{"formula": "cubic PbSiO₃", "sg": "Pm-3m", "xc": "DFT-PBE", "unit cell volume (5 atoms) [Å³]": 53.26}
{"formula": "ZrTa2S6", "sg": "P-31m", "xc": "r2SCAN+rVV10", "unit cell volume [Å³]": 184.0, "number of formula units Z": 1, "volume per atom [Å³]": 20.45}